We ran HSE06 on triclinic InGaAl2Te6 (space group P1, No. 1) and found that its unit-cell volume (10 atoms) is 336.3 Å³.
When hexagonal Ru3Ir (space group P6_3/mmc, No. 194) is calculated with r²SCAN, the unit-cell volume is 219.0 Å³ and the number of formula units Z is 4.
We ran r²SCAN on sodalite-type Mg4P6N12S and found that its unit-cell volume (Z = 2) is 569.0 Å³ and its volume per atom is 12.37 Å³.
When Na2MgCl4 (space group Pbam) is calculated with r²SCAN+rVV10, the unit-cell volume is 301.7 Å³ and the number of atoms in the cell is 14.
We ran r²SCAN on orthorhombic V2WMo3 (space group Cmmm, No. 65) and found that its unit-cell volume is 178.1 Å³, its number of formula units Z is 2 and its volume per atom is 14.84 Å³.
We ran r²SCAN on diamond-structure lead (space group Fd-3m, No. 227) and found that its unit-cell volume (8 atoms) is 332.4 Å³ and its volume per atom is 41.56 Å³.
When monoclinic indium monotelluride (space group C2/m, No. 12) is calculated with MACE-MPA-0+D3(BJ) (machine-learned potential), the unit-cell volume is 827.3 Å³ and the number of formula units Z is 12.
We ran PET-OMat-S (machine-learned potential) on hexagonal BiAgO2 (space group P6_3/mmc, No. 194) and found that its unit-cell volume is 151.2 Å³ and its number of formula units Z is 2.
When monoclinic Ag2In2SeS3 (space group C2, No. 5) is calculated with r²SCAN+rVV10, the unit-cell volume is 400.0 Å³, the number of formula units Z is 2 and the volume per atom is 25.00 Å³.
When monoclinic CsNa2TaSe3O (space group Cm, No. 8) is calculated with PBEsol, the unit-cell volume is 454.0 Å³ and the number of formula units Z is 2.
When BaNiSe3 (space group P63/mmc) is calculated with HISS, the unit-cell volume (Z = 2) is 246.0 Å³ and the volume per atom is 24.60 Å³.
When orthorhombic KHg2InSe4 (space group I222, No. 23) is calculated with WC, the unit-cell volume is 480.2 Å³ and the number of atoms in the cell is 16.
When monoclinic Ag2PtZrO5 (space group C2/m, No. 12) is calculated with r²SCAN, the unit-cell volume is 492.1 Å³, the number of formula units Z is 4 and the volume per atom is 13.67 Å³.
When Ca3Au3Sn2 (space group Cmcm) is calculated with r²SCAN, the unit-cell volume is 794.6 Å³, the number of atoms in the cell is 32 and the volume per atom is 24.83 Å³.
We ran r²SCAN+rVV10 on cubic BaPb3Se4 (space group Pm-3m, No. 221) and found that its unit-cell volume is 246.6 Å³ and its number of formula units Z is 1.
We ran PBEsol on Y2CoNiSe6 (space group R-3) and found that its unit-cell volume (hexagonal axes) is 569.7 Å³ and its number of formula units Z is 3.
When orthorhombic Al4GaP3Se3 (space group Pmm2, No. 25) is calculated with r²SCAN+D3(BJ)-ATM, the unit-cell volume (Z = 1) is 244.0 Å³.
We ran PET-OMat-S (machine-learned potential) on monoclinic Ga3AlAs3Bi (space group Pm, No. 6) and found that its unit-cell volume is 208.6 Å³, its number of formula units Z is 1 and its volume per atom is 26.08 Å³.
We ran vdW-DF3-opt1 on orthorhombic NbMo5 (space group Cmmm, No. 65) and found that its unit-cell volume is 189.0 Å³ and its number of formula units Z is 2.
When rhombohedral silver oxide (space group R-3m, No. 166) is calculated with PBE, the unit-cell volume (hexagonal axes) is 132.6 Å³, the number of formula units Z is 3 and the volume per atom is 14.73 Å³.
When monoclinic Cu4AuSn (space group C2, No. 5) is calculated with r²SCAN, the unit-cell volume (Z = 2) is 170.6 Å³.
We ran r²SCAN on triclinic CeHf7O16 (space group P-1, No. 2) and found that its unit-cell volume (48 atoms) is 572.2 Å³.
When NS (space group P21/c) is calculated with rVV10, the unit-cell volume (Z = 4) is 132.7 Å³.
We ran PBE on cubic HgAl2O4 (space group Fd-3m, No. 227) and found that its unit-cell volume is 625.5 Å³ and its number of formula units Z is 8.